Computed values

Formula, Symmetry, System, Theory, Result
Ni2Cu4SiGeO10, Cm, +0.75% [001] uniaxial strain, r²SCAN, longest distance from Ni to its first shell of neighbours 2.170 Å; mean transverse strain -0.266 %
Hf2GeN, P63/mmc, -, LDA, energy of formation -1.41 eV/atom
β-Si3N4, P63/m, C on N's site next to Hf on Si's site, HSE06, net spin moment (charge +1) 0 μB; net spin moment (charge 0) 1 μB; net spin moment (charge -1) 0 μB
FrNO2, P3121, -, r²SCAN, mean Bader charge (Fr) 0.91 e; mean Bader charge (N) 0.45 e; mean Bader charge (O) -0.68 e
Mg4CdTe5, P3m1, -, r²SCAN+rVV10, highest phonon frequency 289 cm-1; highest longitudinal phonon frequency at gamma 289 cm-1; mean phonon frequency 148 cm-1; Debye temperature of the mean phonon frequency 283 K; widest phonon gap 69 cm-1; zero point energy 27.5 meV/atom
Ti3AlN, C2/m, -, r²SCAN, field gradient Vzz (Al) -1.87 ×10²¹ V/m²; field gradient's asymmetry (Al) 0.68; quadrupole coupling size (Al) 6.64 MHz; highest NQR line (Al) 1.85 MHz; field gradient Vzz (N) 0.30 ×10²¹ V/m²; field gradient's asymmetry (N) 0.97
PdAlTe2, I-42d, (111) surface, r²SCAN+rVV10, surface energy 0.20 J/m2
MnCuLa2S5, Cmc21, -, r²SCAN, quadrupole coupling size (Mn) 10.3 MHz; highest NQR line (Mn) 2.79 MHz
KSrSb, P63/mmc, -, LDA, hole mass (harmonic mean over directions) 0.131 m_e
AgLaTeS(10-17) surface, R-3m, "top layer S, then Te, from the bulk band edges", HSE06, surface ionization energy 5.63 eV
YNbO8Te2, Cmce, -, r²SCAN + spin-orbit coupling, valence spin splitting 0.00 meV; valence spin splitting coefficient α 0.00 eV Å; conduction spin splitting 0.00 meV; conduction spin splitting coefficient α 0.00 eV Å
WHfS2Te2, P-6m2, -, LDA, shear modulus (Hill average) 27.56 GPa; Young's modulus (Hill average) 69.93 GPa; elastic constant C11 148.1 GPa; elastic constant C12 46.73 GPa; elastic constant C13 19.03 GPa; elastic constant C33 53.65 GPa
YNiAl2, Cmmm, -, PBEsol, elastic Debye temperature 410.0 K
YHfZn4, Pmmm, -, r²SCAN, energy of formation -0.32 eV/atom
Ag7S2ClF2, Imm2, -, r²SCAN shifted to the HSE06 gap, theoretical onset above band gap 0.71 eV; onset of direct absorption at 10 per μm 2.85 eV; direct absorption at 589 nm 3.6 per μm; efficiency of an ideal solar cell 0.5 μm thick by direct absorption 12.5 %
In4CdAs4Se, R3m, -, r²SCAN+rVV10, shear modulus 25 GPa; Young's modulus 67 GPa